{"compound": "In₂PdYb", "space_group": "No. 63", "system": "(010) surface plane, outermost layer Yb, subsurface 2 In", "method": "r2SCAN", "surface energy [J/m²]": 0.84}
{"compound": "C₂SO₄F₄", "space_group": "No. 14", "system": "(101̄) surface plane", "method": "r2SCAN+rVV10", "surface energy [J/m²]": 0.13}
{"compound": "BiGa₃InNa₃KSb₁₅", "space_group": "No. 6", "system": "(101) surface plane", "method": "r2SCAN+rVV10", "remark": "may be polar", "surface energy [J/m²]": 0.53}
{"compound": "ScMo₂C₂H", "space_group": "No. 164", "system": "(011̄2) surface plane", "method": "r2SCAN", "surface energy [J/m²]": 1.82}
{"compound": "AlAgI₄", "space_group": "No. 82", "system": "(213) surface plane", "method": "r2SCAN", "surface energy [J/m²]": 0.10}
{"compound": "In₂MgSr₂", "space_group": "No. 127", "system": "(100) surface plane, t_film = 15.8 Å", "method": "r2SCAN+D3(BJ)", "surface energy [J/m²]": 0.76}
{"compound": "Pt₂DySi₂", "space_group": "No. 139", "system": "(112) surface plane", "method": "r2SCAN", "surface energy [J/m²]": 1.40}
{"compound": "Fe13Co3", "space_group": "P4/mmm", "system": "(211) surface", "method": "r2SCAN", "surface energy [J/m²]": 2.74}
{"compound": "ZnAgLaTeO₆", "space_group": "No. 4", "system": "(001) surface plane", "method": "r2SCAN", "surface energy [J/m²]": 0.87}
{"compound": "NiTaB₂", "space_group": "No. 62", "system": "(101) surface plane, outermost layer 2 Ni, subsurface 2 B", "method": "r2SCAN", "surface energy [J/m²]": 3.09}
{"compound": "K2NaAgAl4S8", "space_group": "P21/c", "system": "(201) surface", "method": "r2SCAN+rVV10", "surface energy [J/m²]": 0.69}
{"compound": "ThCu₂RaS₄", "space_group": "No. 4", "system": "(101̄) surface plane", "method": "r2SCAN", "remark": "perhaps lowered by a distortion", "surface energy [J/m²]": 0.47}
{"compound": "Mg3ZnTe4", "space_group": "P-43m", "system": "(331) surface", "method": "r2SCAN", "surface energy [J/m²]": 0.45}
{"compound": "Cu8Mg4Ge4Te15S", "space_group": "Cm", "system": "(20-1) surface", "method": "r2SCAN", "remark": "may be polar", "surface energy [J/m²]": 0.42}
{"compound": "AlInBP₃", "space_group": "No. 31", "system": "(100) surface plane, t_film = 11.1 Å", "method": "HSE06", "surface energy [J/m²]": 0.59}
{"compound": "ScCuAu", "space_group": "Cmcm", "system": "(130) surface", "method": "r2SCAN+rVV10", "surface energy [J/m²]": 1.53}
{"compound": "GaWB", "space_group": "No. 63", "system": "(061) surface plane", "method": "r2SCAN", "surface energy [J/m²]": 1.86}
{"compound": "Cr₃Sr₂O₈", "space_group": "No. 2", "system": "(010) surface plane, outermost layer O, subsurface O and Sr", "method": "r2SCAN+U", "surface energy [J/m²]": 0.76}
{"compound": "Ti₄CSb₂", "space_group": "No. 139", "system": "(001) surface plane, t_film = 21.0 Å", "method": "r2SCAN+SOC", "surface energy [J/m²]": 0.70}
{"compound": "Fe3Ag", "space_group": "Pm-3m", "system": "(100) surface", "method": "r2SCAN", "surface energy [J/m²]": 1.75}
{"compound": "anti-PbO-type CoSe", "system": "(001) surface plane, outermost layer Se, subsurface 2 Co", "method": "r2SCAN+rVV10", "surface energy [J/m²]": 0.24}
{"compound": "Cu2Nb8O21", "space_group": "C2/m", "system": "(010) surface", "method": "r2SCAN", "surface energy [J/m²]": 0.78}
{"compound": "Zn₂SrAs₂", "space_group": "No. 62", "system": "(100) surface plane", "method": "r2SCAN", "surface energy [J/m²]": 0.69}
{"compound": "ThPS", "space_group": "No. 129", "system": "(101) surface plane, outermost layer S, subsurface P", "method": "r2SCAN", "surface energy [J/m²]": 0.89}